Simulation summary

crystal, space group, system, theory, remark, result
Y3AlO6, R3, at 9 GPa, HSE06, -, calculated energy gap 6.22 eV
Mn2Pb, Cmcm, -, r2SCAN, -, calculated density 9.04 g/cm^3; formation energy with respect to competing phases 179 meV atom⁻¹; atomization energy per atom 2.91 eV per atom; density of states at the Fermi level 0.45 per eV per atom
Cs2ZnZrS4, Fddd, -, r2SCAN+rVV10, -, magnitude of CQ(Zn) 7.05 MHz; highest ν_NQR(Zn) 2.11 MHz; electric field gradient (EFG) Vzz at zirconium nuclei -3.65 ×10²¹ V/m²; asymmetry parameter of the electric field gradient at Zr 0.58; magnitude of CQ(Zr) 15.5 MHz; highest ν_NQR(Zr) 4.41 MHz
C2H8CuMoN2O4, P21/c, -, r2SCAN+rVV10 shifted to the HSE06 gap, -, direct absorption edge (α = 1 μm⁻¹) 4.45 eV; calculated onset energy in excess of the band gap Eg 0.51 eV; direct absorption edge (α = 10 μm⁻¹) 5.75 eV; absorption coefficient at 589 nm from direct transitions 0.00 per μm; theoretical maximum power conversion efficiency of a 0.5 μm thick solar cell from direct absorption 0.0 %
MgVN2, P2/c, -, r2SCAN, -, band gap pressure coefficient -29.6 meV/GPa; calculated slope of Eg versus the natural logarithm of volume 5.70 eV; calculated logarithmic volume derivative of the minimum direct bandgap 3.39 eV; logarithmic derivative of the magnetic moment with respect to volume 1.15; inverse volume compressibility 192 GPa
P42/mnm SnO2(100) on R-3m KPrTe2(10-14), -, -, r2SCAN+rVV10, -, work of separation W_sep 1.00 J/m²; shortest distance across the interface 2.37 Å; interface dipole (ID) 1.43 eV
KAgHfTe2Se, P2_1/m, "V_{Te} center, site 2e at 0.78 0.25 0.06, in the growth that favours it most", r2SCAN+rVV10 with HSE06 band edges, further charges may be stable, ΔEf(q = +2) with the Fermi energy at the VBM 1.59 eV; ΔEf(q = +1) with the Fermi energy at the VBM 1.64 eV; ΔEf(q = 0) with the Fermi energy at the VBM 1.30 eV
La2Au4ZnGa3, P-4m2, -, r2SCAN, -, K0 101 GPa
non-crystalline Te0.37As0.32Sb0.31, -, -, r2SCAN+rVV10, a learned potential made the glass, mass density (ρ) 5.665 g/cm^3; Young's modulus (Y) 23.557 GPa; ⟨CN⟩ 2.751; mean bond distance 2.745 Å; formation energy E_f 0.068 eV per atom
Ba2Cu4BiSb3, P-4m2, -, r2SCAN, -, mean imaginary part of the interband dielectric function from 800 to 2500 nm 13
"non-crystalline BNH (atomic ratio B:N:H = 49:21:30, ρ = 2.651 g/cm³)", -, -, r2SCAN with HSE06's shift, a learned potential made the glass; this method failed a lab check: refractive index, n at 633 nm 2.736
Mg6GaSn2, Immm, -, r2SCAN, -, E_f -0.20 eV per atom
Sr4MgSi2N6, Fddd, -, r2SCAN, -, elastic constant C11 251 GPa; elastic constant C12 33.2 GPa; elastic constant C13 35.0 GPa; elastic constant C22 160 GPa; elastic constant C23 60.7 GPa; elastic constant C33 182 GPa
Hf3Ni4P4, Immm, -, HSE06, -, calculated energy gap 0.00 eV
AlTaO4, I4_1md, "ion: O, by: vacancy, directions: 3", "r2SCAN (on a learned potential's structures, which DFT didn't relax again where its forces were small, with any size correction from that potential's own relaxations)", -, oxygen vacancy migration energy for three-dimensional diffusion 0.77 eV
ScFePH, P4/nmm, -, r2SCAN, -, C_abs/V of a small sphere in water (400–700 nm) 19 μm²/μm³; C_abs/V of a small sphere in water (700–1350 nm) 4.9 μm²/μm³
ZrPt2Se6, P-31m, -, r2SCAN+D3(BJ), -, conduction-band effective mass 0.79 m_0
Zn(AsF6)2, P-1, holes, HSE06+SOC, "The holes are so heavy that they may hop rather than move in bands, which the calculation assumes", maximum PF/τ at 300 K 12 ×10¹⁰ W/(m K² s); maximum PF/τ at 600 K 10 ×10¹⁰ W/(m K² s); maximum PF/τ at 900 K 9.1 ×10¹⁰ W/(m K² s)
Sr3(BO3)P, P63/mmc, -, HSE06, -, calculated energy gap 2.91 eV
Li3O2, P63/mmc, -, r2SCAN, -, volume per atom 9.3 Å^3/atom
CrPt9Sn2, P4/mmm, -, r2SCAN, -, asymmetry parameter of the electric field gradient at Cr 0.00; electric field gradient (EFG) Vzz at tin nuclei 0.86 ×10²¹ V/m²; asymmetry parameter of the electric field gradient at Sn 0.00
KBa2P5O15, Pc, -, r2SCAN, -, refractive index for light polarized at θ = 55° from z and φ = 180° from x 1.573; refractive index for light polarized at θ = 35° from z and φ = 0° from x 1.586; refractive index for polarisation parallel to the b-axis 1.588
MgPd8, I4/mmm, -, r2SCAN, -, volume per atom 15.0 Å^3/atom
C13H11Cl2N3O3, P21, -, r2SCAN+rVV10, -, electron effective mass along a 3.0 m_0; conduction-band effective mass normal to the (001) plane 31 m_0
Fd-3m LaRh2(110) on F-43m AlP(110), -, -, r2SCAN+rVV10 with HSE06 band edges, this method failed a lab check: a barrier's change between two metals on one substrate, n-type Schottky barrier 0.60 eV; p-type Schottky barrier 1.67 eV
KPbMgCl6, P-31c, -, r2SCAN+rVV10, -, electric field gradient (EFG) Vzz at potassium nuclei -0.35 ×10²¹ V/m²; asymmetry parameter of the electric field gradient at K 0.03; magnitude of CQ(K) 0.511 MHz; highest ν_NQR(K) 0.256 MHz; electric field gradient (EFG) Vzz at lead nuclei 3.23 ×10²¹ V/m²; asymmetry parameter of the electric field gradient at Pb 0.00
HgZn3S4, Cm, -, rMS-RPBEl, -, volume per atom 21.7 Å^3/atom
NaLi2LaSb2, P-3m1, -, PET-OMat-S (machine-learned potential), -, K0 38 GPa
YCoWO6, Pna2_1, -, the Bethe-Salpeter equation (on r2SCAN's bands), -, BSE-calculated electron–hole binding energy of the lowest-lying spin-singlet exciton 0.854 eV; energy of the lowest singlet exciton relative to the lowest triplet 585.3 meV
FeCo3Ge, Cmcm, -, r2SCAN, -, Fe magnetic moment 3.02 μ_B
Mo2O4(PO4), P2_12_12_1, -, r2SCAN+U, -, Bader volume averaged over Mo sites 8.8 Å^3; Bader volume averaged over P sites 2.8 Å^3; Bader volume averaged over O sites 15.3 Å^3
spinel MgRh2O4, -, -, r2SCAN, -, band gap pressure coefficient 8.4 meV/GPa; calculated slope of Eg versus the natural logarithm of volume -1.59 eV; calculated logarithmic volume derivative of the minimum direct bandgap -1.59 eV; inverse volume compressibility 188 GPa